Crystal  Symmetry  Case  Functional  Average volume per atom [Å³/atom]
Sc2TeSe  P-6m2, No. 187  uniaxial strain ∥ [0001]: +1.5%  DFT-LDA  21.5
In2CdAu9  P-3m1, No. 164  -  MACE-MPA-0 (machine-learned potential)  18.8